Calculated properties

r2SCAN meta-GGA gives Ag5YRa2S6 (C2/m, No. 12) an E above hull of 0.0 meV atom⁻¹, an atomisation energy per atom of 4.00 eV/atom, a mass per unit volume of 6.29 g cm⁻³ and a formation energy with SOC of -1.202 eV/atom.

r2SCAN meta-GGA gives Sr4N2HI (R-3m, No. 166) an E above hull of 12 meV atom⁻¹, an atomisation energy per atom of 3.57 eV/atom, a mass per unit volume of 4.50 g cm⁻³ and a formation energy with SOC of -1.019 eV/atom.

r²SCAN+rVV10 gives RbInZrBr6 (P-31c) an E above hull of 65 meV atom⁻¹, an atomisation energy per atom of 3.53 eV/atom and a mass per unit volume of 3.78 g cm⁻³.

r²SCAN+rVV10 gives C15H16ClN3O4 (P-1) an E above hull of 416 meV atom⁻¹, an atomisation energy per atom of 4.70 eV/atom and a mass per unit volume of 1.52 g cm⁻³.

r²SCAN+U predicts that SrRhPuO6 (P-31c) has an E above hull of 111 meV atom⁻¹ and a mass per unit volume of 6.68 g cm⁻³.

r2SCAN meta-GGA gives Tl3Cd2SbO6 (C2/m) an E above hull of 40 meV atom⁻¹, an atomisation energy per atom of 3.48 eV/atom, a mass per unit volume of 9.32 g cm⁻³ and a formation energy with SOC of -1.110 eV/atom.

r²SCAN+rVV10 gives CsPb3Cl7 (C2/m) an E above hull of 54 meV atom⁻¹, an atomisation energy per atom of 3.34 eV/atom, a mass per unit volume of 5.07 g cm⁻³ and a formation energy with SOC of -1.503 eV/atom.

r2SCAN meta-GGA predicts that TiSc2S4 (C2/m, No. 12) has an E above hull of 56 meV atom⁻¹, an atomisation energy per atom of 5.49 eV/atom and a mass per unit volume of 3.19 g cm⁻³.

r2SCAN meta-GGA predicts that TiAlRbO4 (Pna2_1, No. 33) has an E above hull of 5 meV atom⁻¹, an atomisation energy per atom of 5.97 eV/atom and a mass per unit volume of 3.12 g cm⁻³.

r²SCAN+U gives Na2Li2NpO4 (C2/m) an E above hull of 35 meV atom⁻¹ and a mass per unit volume of 4.99 g cm⁻³.

r²SCAN+rVV10 gives SbOF3 (Imma) an E above hull of 95 meV atom⁻¹, an atomisation energy per atom of 3.75 eV/atom, a mass per unit volume of 4.92 g cm⁻³ and a formation energy with SOC of -2.076 eV/atom.

r2SCAN meta-GGA gives ZnCaSi3O8 (P-1, No. 2) an E above hull of 4 meV atom⁻¹, an atomisation energy per atom of 6.01 eV/atom and a mass per unit volume of 3.13 g cm⁻³.